First-principles data

Experimentally, BeO (P63mc) has an exciton binding energy of 175 meV (wurtzite) and a refractive index of 1.719 (hexagonal, 293 K). HSE06+BSE gives bromellite (BeO) a binding energy of the lowest zero-momentum exciton of 0.921 eV, an excitation energy of the lowest-lying bright excitonic state of 8.717 eV and a refractive index at λ = 589 nm from the Bethe–Salpeter equation of 1.785.
HSE06+BSE gives SO₂ (P2₁) (at 3 gigapascals) a binding energy of the lowest zero-momentum exciton of 2.691 eV and an excitation energy of the lowest-lying bright excitonic state of 1.906 eV.